First-principles data

tetragonal KNaCmTaO5 (space group P4/nmm, #129) by r2SCAN shifted to the HSE06 gap => threshold energy for direct absorption of 1 per micrometer 5.21 eV, calculated blueshift of the absorption onset from the bandgap 0.90 eV, threshold energy for direct absorption of 10 per micrometer 5.99 eV, direct optical absorption coefficient α at λ = 589 nm 0.00 per μm, ideal solar cell efficiency for a 0.5 μm thick absorber with direct absorption only 0.0 %
Li2TcF7 (space group C2/c) by r2SCAN shifted to the HSE06 gap => threshold energy for direct absorption of 1 per micrometer 3.96 eV, calculated blueshift of the absorption onset from the bandgap 0.16 eV, threshold energy for direct absorption of 10 per micrometer 6.25 eV, direct optical absorption coefficient α at λ = 589 nm 0.00 per μm, ideal solar cell efficiency for a 0.5 μm thick absorber with direct absorption only 0.1 %
rhombohedral NdOF (space group R-3m) by r2SCAN shifted to the HSE06 gap (remark: 4f levels left out) => threshold energy for direct absorption of 1 per micrometer 6.05 eV, calculated blueshift of the absorption onset from the bandgap 0.03 eV, threshold energy for direct absorption of 10 per micrometer 7.03 eV, direct optical absorption coefficient α at λ = 589 nm 0.00 per μm, ideal solar cell efficiency for a 0.5 μm thick absorber with direct absorption only 0.0 %
monoclinic Zn2CrSbO6 (space group P21/m, #11) by r2SCAN+U shifted to the HSE06 gap => threshold energy for direct absorption of 1 per micrometer 4.00 eV, calculated blueshift of the absorption onset from the bandgap 0.82 eV, threshold energy for direct absorption of 10 per micrometer 4.60 eV, direct optical absorption coefficient α at λ = 589 nm 0.00 per μm, ideal solar cell efficiency for a 0.5 μm thick absorber with direct absorption only 0.1 %
C16H13N3O5S (space group P-1) by r2SCAN+rVV10 shifted to the HSE06 gap => threshold energy for direct absorption of 1 per micrometer 3.23 eV, calculated blueshift of the absorption onset from the bandgap 0.02 eV, threshold energy for direct absorption of 10 per micrometer 3.90 eV, direct optical absorption coefficient α at λ = 589 nm 0.00 per μm, ideal solar cell efficiency for a 0.5 μm thick absorber with direct absorption only 2.6 %
rhombohedral Sr10N5BrCl4 (space group R-3m, #166) by r2SCAN shifted to the HSE06 gap => threshold energy for direct absorption of 1 per micrometer 2.95 eV, calculated blueshift of the absorption onset from the bandgap 0.02 eV, threshold energy for direct absorption of 10 per micrometer 3.68 eV, direct optical absorption coefficient α at λ = 589 nm 0.00 per μm, ideal solar cell efficiency for a 0.5 μm thick absorber with direct absorption only 5.2 %
rhombohedral BaMn(CO3)2 (space group R-3, #148) by r2SCAN+U shifted to the HSE06 gap => threshold energy for direct absorption of 1 per micrometer 5.48 eV, calculated blueshift of the absorption onset from the bandgap 0.33 eV, threshold energy for direct absorption of 10 per micrometer 6.02 eV, direct optical absorption coefficient α at λ = 589 nm 0.00 per μm, ideal solar cell efficiency for a 0.5 μm thick absorber with direct absorption only 0.0 %
monoclinic YAgSiS4 (space group P21/m, #11) by r2SCAN shifted to the HSE06 gap => threshold energy for direct absorption of 1 per micrometer 3.35 eV, calculated blueshift of the absorption onset from the bandgap 0.47 eV, threshold energy for direct absorption of 10 per micrometer 3.98 eV, direct optical absorption coefficient α at λ = 589 nm 0.00 per μm, ideal solar cell efficiency for a 0.5 μm thick absorber with direct absorption only 1.9 %
orthorhombic CsNO3 (space group Pmmn, #59) by r2SCAN shifted to the HSE06 gap => threshold energy for direct absorption of 1 per micrometer 6.48 eV, calculated blueshift of the absorption onset from the bandgap 1.25 eV, threshold energy for direct absorption of 10 per micrometer 6.55 eV, direct optical absorption coefficient α at λ = 589 nm 0.00 per μm, ideal solar cell efficiency for a 0.5 μm thick absorber with direct absorption only 0.0 %
rhombohedral BaIn2Br6 (space group R3, #146) by r2SCAN+rVV10 shifted to the HSE06 gap => threshold energy for direct absorption of 1 per micrometer 3.53 eV, calculated blueshift of the absorption onset from the bandgap 0.67 eV, threshold energy for direct absorption of 10 per micrometer 4.00 eV, direct optical absorption coefficient α at λ = 589 nm 0.00 per μm, ideal solar cell efficiency for a 0.5 μm thick absorber with direct absorption only 0.8 %
trigonal Sr2SeAt2 (space group P-3m1, #164) by r2SCAN shifted to the HSE06 gap+SOC => threshold energy for direct absorption of 1 per micrometer 3.04 eV, calculated blueshift of the absorption onset from the bandgap 0.42 eV, threshold energy for direct absorption of 10 per micrometer 3.37 eV, direct optical absorption coefficient α at λ = 589 nm 0.00 per μm, ideal solar cell efficiency for a 0.5 μm thick absorber with direct absorption only 3.8 %
triclinic C2H4Cl2Pt (space group P-1, #2) by r2SCAN+rVV10 shifted to the HSE06 gap => threshold energy for direct absorption of 1 per micrometer 3.89 eV, calculated blueshift of the absorption onset from the bandgap 0.23 eV, threshold energy for direct absorption of 10 per micrometer 4.80 eV, direct optical absorption coefficient α at λ = 589 nm 0.00 per μm, ideal solar cell efficiency for a 0.5 μm thick absorber with direct absorption only 0.2 %